hexagonal SrLaNi₈B₂ [P6/mmm], oxygen interstitial defect (Oᵢ) / DFT-LDA / binding energy for single-O insertion 2.09 eV / V(host + one O atom) − V(host) 8.0 Å3 / net spin moment change of the simulation cell after inserting one oxygen atom 0.00 μ_B
trigonal Mg₂Rh₃Bi [P3̄m1] / DFT (r2SCAN) / Rh 4d PDOS at EF (states/eV/Rh atom) 0.53 / Bi 6s PDOS at EF (states/eV/Bi atom) 0.068 / Bi 6p PDOS at EF (states/eV/Bi atom) 0.39
orthorhombic Ba₂PdO₃ [Immm] / r2SCAN + SOC (remark: The undoped crystal's own electrons and holes change the coefficient by 10 μV/K or more up to 10¹⁸ per cm³ at 300 K, up to 10²⁰ at 600 K and up to 10²⁰ at 900 K, and the second set's often at heavier doping and lower temperature too. Those values, of which some even have their sign reversed, hang on the gap, and on giving electrons and holes the same relaxation time. r2SCAN usually makes a gap too narrow. HSE06 gives these bands a gap of 1.70 eV) / Seebeck coefficient S of the undoped material at 300 K -375 uV/K / Seebeck coefficient S of the undoped material at 600 K -246 uV/K / Seebeck coefficient S of the undoped material at 900 K -200 uV/K
monoclinic Nb₂CoAl₄ [Cm], spins alternating (110) planes / r2SCAN+rVV10 (remark: doubtful: it includes the strain energy of another functional's geometry) / total energy with respect to the ferromagnetically initialised solution -21.67 meV per Co atom
tetragonal TiRuPtZn [I4̄m2], on the lattice of TiCoPtZn / hybrid DFT (HSE06) / computed band gap Eg 0.00 eV
L12 Pd₃Pt / DFT (r2SCAN) / density of states at the Fermi energy 1.35 per eV per atom
trigonal PdNi₂ [P3̄m1], +1.5% biaxial strain in the (0001) plane / DFT-LDA / total magnetic moment per atom 0.53 μ_B/atom
monoclinic Y₆CoCu₅ [C2/m] / BEEF-vdW / mean density of states in a window of roughly ±0.4 eV centred on EF 0.754 states/eV per atom